DFT results

According to r2SCAN meta-GGA, Sr2H3I (P-3m1) (at 300 K) has a cubic-to-harmonic force ratio in percent at classical thermal displacements of 19, a percent of heat-carrying phonon scattering due to four-phonon processes of 18 and a percentage of κ_lat carried by phonon coherences of 10.

At the r2SCAN meta-GGA level, Ba2PdZrO6 (Fm-3m) (at 600 K) shows a cubic-to-harmonic force ratio in percent at classical thermal displacements of 21, a percent of heat-carrying phonon scattering due to four-phonon processes of 10 and a percentage of κ_lat carried by phonon coherences of 12.

According to r2SCAN meta-GGA, Rb2Li14Pb3O14 (Immm) (at 300 K) has a cubic-to-harmonic force ratio in percent at classical thermal displacements of 20, a percent of heat-carrying phonon scattering due to four-phonon processes of 14 and a percentage of κ_lat carried by phonon coherences of 24.

At the r2SCAN meta-GGA level, La3ScO6 (Cmc2_1) (at 600 K) shows a cubic-to-harmonic force ratio in percent at classical thermal displacements of 22, a percent of heat-carrying phonon scattering due to four-phonon processes of 14 and a percentage of κ_lat carried by phonon coherences of 37.

According to r2SCAN+rVV10, Cs3SbO3 (P2_13) (at 300 K) has a cubic-to-harmonic force ratio in percent at classical thermal displacements of 25, a percent of heat-carrying phonon scattering due to four-phonon processes of 17 and a percentage of κ_lat carried by phonon coherences of 26.

At the r2SCAN+U level, RbCr(SO4)2 (P-3) (at 600 K) shows a cubic-to-harmonic force ratio in percent at classical thermal displacements of 19.

According to r2SCAN meta-GGA, Ho2Te4O11 (C2/c) (at 300 K) has a cubic-to-harmonic force ratio in percent at classical thermal displacements of 15, a percent of heat-carrying phonon scattering due to four-phonon processes of 9 and a percentage of κ_lat carried by phonon coherences of 17.

According to r2SCAN+rVV10, Hg(NH2)Cl (Pmma) (at 300 K) has a cubic-to-harmonic force ratio in percent at classical thermal displacements of 19 and a percent of heat-carrying phonon scattering due to four-phonon processes of 26.

At the r2SCAN meta-GGA level, GdBi2O4Br (P4/mmm) (at 300 K) shows a cubic-to-harmonic force ratio in percent at classical thermal displacements of 15, a percent of heat-carrying phonon scattering due to four-phonon processes of 11 and a percentage of κ_lat carried by phonon coherences of 3.

At the r2SCAN meta-GGA level, AgSc5S8 (F-43m) (at 600 K) shows a cubic-to-harmonic force ratio in percent at classical thermal displacements of 28, a percent of heat-carrying phonon scattering due to four-phonon processes of 14 and a percentage of κ_lat carried by phonon coherences of 19.

According to r2SCAN meta-GGA, MgB2C2 (Pnnm) (at 600 K) has a cubic-to-harmonic force ratio in percent at classical thermal displacements of 14, a percent of heat-carrying phonon scattering due to four-phonon processes of 8 and a percentage of κ_lat carried by phonon coherences of 2.

According to r2SCAN+rVV10, defect chalcopyrite CdGa2Se4 (at 300 K) has a cubic-to-harmonic force ratio in percent at classical thermal displacements of 19, a percent of heat-carrying phonon scattering due to four-phonon processes of 10 and a percentage of κ_lat carried by phonon coherences of 1.